{"formula": "LiSr₂Mg₂GaN₄ (101)", "sg": "P2₁/m", "case": "slab: large", "xc": "the study of adsorption in HSE06 (starting from r2SCAN's structures)", "remark": "at this coverage", "hybrid-DFT (HSE06) adsorption energy for *H [eV]": -0.87}
{"formula": "CdGa₄Sb₄Se (112̄0)", "sg": "R3m", "xc": "the study of adsorption in HSE06 (starting from r2SCAN+rVV10's structures)", "remark": "at this coverage", "hybrid-DFT (HSE06) adsorption energy for *H [eV]": 0.81}
{"formula": "MgZrN₂ (001)", "sg": "I4₁/amd", "xc": "the study of adsorption in HSE06 (starting from r2SCAN's structures)", "remark": "at this coverage", "hybrid-DFT (HSE06) adsorption energy for *H [eV]": 0.17}